{"formula": "Y₆ZnSe₅", "sg": "C2/m", "xc": "r2SCAN", "Y-4d N(EF) per eV per Y atom": 0.51, "Zn-3d N(EF) per eV per Zn atom": 0.021, "Se-4p N(EF) per eV per Se atom": 0.063}
{"formula": "Ba3La4O9", "sg": "R3", "xc": "r2SCAN", "spontaneous polarization Ps [μC/cm²]": 9.9, "switching energy barrier ΔE (upper limit) [meV atom⁻¹]": 1.0, "polar well depth ΔE per atom (upper bound) [meV atom⁻¹]": 1.0, "upper limit of the intrinsic coercive field [MV/cm]": 1.3, "energy of the nonpolar reference structure relative to the polar phase [meV atom⁻¹]": 1.0}
{"formula": "Ni₂Ag₂Cu₃Al₃", "sg": "Cm", "case": "under 9 GPa pressure", "xc": "PET-OMat-S (machine-learned potential)", "atomic volume [Å³ per atom]": 13.3}
{"formula": "Rh₃Cu", "sg": "P6̄m2", "xc": "HISS", "N(E) within ~0.4 eV of EF [states/eV per atom]": 0.873}